Calculated properties

GFN1-xTB (tight binding) gives B₂NP [P-4m2] (pressure: 8 GPa) a lowest optical phonon at the zone centre (negative if imaginary) of 387.0 cm⁻¹.

DFT-r2SCAN predicts that La₂RhIn₈ [P4/mmm] has a unscreened plasma energy of free electrons of 4.53 eV, a least unscreened plasma energy over polarisations of 3.19 eV, a lowest plasmon of 11.96 eV, a plasmonic quality −ε1/ε2 at 633 nm of 0.37, a sunlight absorbed by an opaque piece of 34 % and a daylight through a 10 nm film of 20 %.

r2SCAN+rVV10 with HSE06 band edges gives trigonal BaMg₂Sb₂(10-11) on orthorhombic BaSiN₂(010) a valence offset (film less substrate) of 0.937 eV and a conduction offset (film less substrate) of -2.03 eV.

r2SCAN+rVV10 predicts that Cs2TeSe3 [P21/c] has a lattice thermal conductivity along a at 300 K by the Boltzmann equation in r2SCAN of 0.28 W/(m K), a lattice thermal conductivity along b at 300 K by the Boltzmann equation in r2SCAN of 0.28 W/(m K), a lattice thermal conductivity along c at 300 K by the Boltzmann equation in r2SCAN of 0.26 W/(m K), a free path beyond which half of the heat is carried at 300 K by the Boltzmann equation in r2SCAN of 6.9 nm, a mean lattice thermal conductivity with one isotope of each element at 300 K by the Boltzmann equation in r2SCAN of 0.27 W/(m K) and a share of the heat-carrying phonons' scattering that is by four-phonon collisions at 300 K by the Boltzmann equation in r2SCAN of 19.4 %.

TM gives Sn₂Si₃ [Cm] a calculated band gap of 0.00 eV.

r2SCAN+rVV10 predicts that La₃ScSb₅ [P6₃/mcm] has a resistivity times mean free path along worst axis of 60.8 ×10⁻¹⁶ Ω m².

DFT-PBEsol predicts that Cd3PbTe4 [P-43m] has a volume of 37.3 Å³/atom.

DFT-PBEsol predicts that the neutral point defect Va_Ge in Y₃PtAl₃Ge₂ [P-62m] (supercell size: 27 atoms) has a density of states within about 0.4 eV of the Fermi level of 0.397 states/eV per atom.

DFT-r2SCAN gives a self-localized hole in MgPt₃O₆ [Cmmm] (remark: no self-trapped carrier was found) a trapping energy of 0.00 eV.

r2SCAN+U+rVV10 gives CoSb2O3Cl2 [P-1] a hole mass (at 23° from [10−1]) of 1.1 m_e, a hole mass (at 10° from [1−11]) of 3.3 m_e and a hole mass (at 24° from [011]) of 6.2 m_e.

r2SCAN+U predicts that Mg₂FeNbO₆ [R3] (calculated at 600 K) has a lattice thermal conductivity (a) of 3.9 W/(m K), a lattice thermal conductivity (b) of 3.9 W/(m K) and a lattice thermal conductivity (c) of 3.8 W/(m K).

DFT-r2SCAN predicts that V₃GeC₂ [P6₃/mmc] has a states at the Fermi level per eV per atom of its element (V 3d) of 1.20, a states at the Fermi level per eV per atom of its element (Ge 4s) of 0.073, a states at the Fermi level per eV per atom of its element (Ge 4p) of 0.22 and a states at the Fermi level per eV per atom of its element (C 2p) of 0.11.

r2SCAN+rVV10 gives the (131) surface of K2Te3 [Cmc21] a surface energy of 0.33 J/m2.

r2SCAN+rVV10 gives tetragonal magnesium fluoride (100) with a tetragonal AgLaOS(001) overlayer a shortest distance across of 2.45 Å.

DFT-r2SCAN gives HfCo₆Ge₆ [P6/mmm] a field gradient Vzz (Hf) of -13.9 ×10²¹ V/m², a field gradient's asymmetry (Hf) of 0.00, a quadrupole coupling size (Hf) of 1136 MHz, a highest NQR line (Hf) of 243 MHz, a field gradient Vzz (Co) of 1.38 ×10²¹ V/m² and a field gradient's asymmetry (Co) of 0.76.

DD-RSH-CAM gives Cu on Dy's site in Dy3CuGeSe7 [P63] (remark: further charges may be stable; 4f levels left out) a transition level above valence band (-1/-2) of 1.57 eV and a transition level below conduction band (-1/-2) of 0.71 eV.

DFT-r2SCAN gives Zn₂SeS [P-4m2] a density of 4.76 g/cm³, an energy above competing phases of 10 meV/atom and a cohesive energy of 3.01 eV/atom.

DFT-r2SCAN predicts that quicksilver (Hg) [Cmmm] has a reflectance (450 nm) of 64 %, a reflectance (550 nm) of 56 %, a reflectance (633 nm) of 43 % and a reflectance (650 nm) of 39 %.

r2SCAN with HSE06 band edges predicts that TaNi₃ on top of AlGaAs₂(001) (remark: this method failed its lab check) has an electron barrier of 0.96 eV and a hole barrier of 0.78 eV.

DFT-r2SCAN predicts that Sr₅W₃O₁₄ [Cc] has a mean Bader basin volume (Sr) of 16.8 Å³, a mean Bader basin volume (W) of 8.8 Å³ and a mean Bader basin volume (O) of 14.7 Å³.

r2SCAN+rVV10 gives Ni₂MnTe₃ [P2₁/m] a shear modulus of 17 GPa and a Young's modulus of 43 GPa.

DFT-r2SCAN gives Ba7RhAu4 [Cm] a bulk modulus of 24 GPa.

rev-vdW-DF2 gives CrGaS₃ [Cmc2₁] a formation energy of -0.79 eV/atom.

r2SCAN+rVV10 shifted to the HSE06 gap gives WO(P₂O₇) [C2/m] a refractive index at long wavelengths of 1.87, an electronic permittivity of 3.48, a refractive index at 589 nm of 1.91, a birefringence at long wavelengths of 0.105, a birefringence at 589 nm of 0.107 and a Abbe number of 27.